DFT (r2SCAN) run on monoclinic Ho2Mo2C3 (No. 12) finished: electric field gradient (EFG) Vzz at molybdenum nuclei = -8.62 ×10²¹ V/m², EFG asymmetry (Mo) = 0.18, absolute value of the nuclear quadrupole coupling constant of molybdenum = 4.59 MHz, highest NQR transition frequency for Mo = 1.37 MHz
r2SCAN with HSE06 band edges run on monoclinic Cu2HgIn2S5 (No. 8), N substituting for S (N_S), Wyckoff 2a (0.29, 0, 0.53), at the chemical potential limit that most favors the defect finished: charge-state 0 formation energy (EF at the VB maximum) = 3.35 eV, charge-state -1 formation energy (EF at the VB maximum) = 3.38 eV
DFT (r2SCAN) run on monoclinic ordered Sr0.2Ca0.8O (No. 12), at 300 kelvin finished: median free path of the heat carriers = 32 nm, median group velocity vg of the heat carriers = 3.9 km s⁻¹, median relaxation time τ of the heat carriers = 7.3 ps
r2SCAN+U run on Mg2MnF6 (P42/mnm) finished: ΔE_hull = 7 meV/atom, theoretical density = 3.46 g/cm^3
r2SCAN with HSE06 band edges run on orthorhombic MgSn2O5 (No. 63), Al substituting for Sn (Al_Sn) finished: (+/0) donor level below the conduction band = 2.88 eV, (0/-) acceptor level above the valence band = 1.43 eV, (0/-) acceptor level below the conduction band = 2.17 eV
DFT (r2SCAN) run on tetragonal Sr2In5Sn (No. 107) finished: electric field gradient (EFG) Vzz at strontium nuclei = 0.45 ×10²¹ V/m², EFG asymmetry (Sr) = 0.58, absolute value of the nuclear quadrupole coupling constant of strontium = 3.32 MHz, highest NQR transition frequency for Sr = 0.538 MHz, electric field gradient (EFG) Vzz at tin nuclei = 11.7 ×10²¹ V/m², EFG asymmetry (Sn) = 0.00
Stillinger-Weber (force field) run on trigonal Hg3SSe2 (No. 156), under uniaxial strain of -2% in the [0001] direction finished: energy difference ΔE with respect to the unstrained lattice = 2.197 meV/atom, tension-positive uniaxial stress = -1.283 GPa
DFT (r2SCAN) run on protoenstatite (MgSiO3) finished: theoretical Eg^dir = 5.54 eV [lab value: MgSiO3 (enstatite, Pbca): band gap 8.8 eV (300 K, normal-incidence specular reflectance)]